| Compound | Space group | Functional | Volume [Å³ per atom] |
|---|---|---|---|
| ordered Sc<sub>2</sub>S<sub>0.5</sub>Te<sub>2.5</sub> | #12 | HSE06 | 28.1 |